DFT results

With r2SCAN, we obtain for EuPtH6 (space group R-3m) a distance to the convex hull of 0.0 meV atom⁻¹, a cohesive energy Ec of 3.23 eV/atom, a DOS at the Fermi level of 0.04 per eV per atom, an unrenormalized Sommerfeld coefficient γ0 of 0.72 mJ/(mol K²), a density of 7.36 g/cm3 and an E_form (SOC) of -0.498 eV/atom.
With r2SCAN, we obtain for Pd3Au3Al (space group #65) a distance to the convex hull of 92 meV atom⁻¹, a cohesive energy Ec of 4.05 eV/atom, a DOS at the Fermi level of 0.27 per eV per atom, an unrenormalized Sommerfeld coefficient γ0 of 4.41 mJ/(mol K²), a density of 13.28 g/cm3 and an E_form (SOC) of -0.317 eV/atom.
Calculations on BaTa2F11 (space group Ibam) with r2SCAN yield a distance to the convex hull of 81 meV atom⁻¹, a cohesive energy Ec of 5.56 eV/atom, a DOS at the Fermi level of 0.07 per eV per atom, an unrenormalized Sommerfeld coefficient γ0 of 2.2 mJ/(mol K²), a density of 4.98 g/cm3 and an E_form (SOC) of -3.582 eV/atom.
With r2SCAN+U+rVV10, we obtain for Cs2MoI6 (space group #225) a distance to the convex hull of 48 meV atom⁻¹, a DOS at the Fermi level of 1.16 per eV per atom, an unrenormalized Sommerfeld coefficient γ0 of 24.57 mJ/(mol K²), a density of 4.99 g/cm3 and an E_form (SOC) of -1.015 eV/atom.
Calculations on CePt4Ge12 (space group Im-3) with r2SCAN yield a distance to the convex hull of 16 meV atom⁻¹, a cohesive energy Ec of 4.71 eV/atom, a DOS at the Fermi level of 0.60 per eV per atom, an unrenormalized Sommerfeld coefficient γ0 of 23.8 mJ/(mol K²), a density of 9.21 g/cm3 and an E_form (SOC) of -0.395 eV/atom. Measurements on CePt4Ge12 (Im-3) find a Sommerfeld coefficient of 86 mJ/(mol K²) (filled skutterudite, polycrystal, normal state, specific heat).
With r2SCAN, we obtain for MoPt2Cu (space group #123) a distance to the convex hull of 0.0 meV atom⁻¹, a cohesive energy Ec of 5.53 eV/atom, a DOS at the Fermi level of 0.52 per eV per atom, an unrenormalized Sommerfeld coefficient γ0 of 4.96 mJ/(mol K²), a density of 15.98 g/cm3 and an E_form (SOC) of -0.297 eV/atom.
Calculations on La12Co6Cu (space group #204) with r2SCAN yield a distance to the convex hull of 92 meV atom⁻¹, a cohesive energy Ec of 4.16 eV/atom, a DOS at the Fermi level of 0.90 per eV per atom, an unrenormalized Sommerfeld coefficient γ0 of 40.1 mJ/(mol K²) and a density of 6.70 g/cm3.
With r2SCAN, we obtain for La15Rh5Cd2 (space group R3m) a distance to the convex hull of 0.0 meV atom⁻¹, a cohesive energy Ec of 4.54 eV/atom, a DOS at the Fermi level of 0.96 per eV per atom, an unrenormalized Sommerfeld coefficient γ0 of 49.7 mJ/(mol K²) and a density of 7.10 g/cm3.